First-principles data

| crystal | space group | method | unit cell volume [Å³] | number of formula units Z |
|---|---|---|---|---|
| hexagonal MnFeO₂(OH) | P6₃mc | r²SCAN+U+rVV10 | 131.3 | 2 |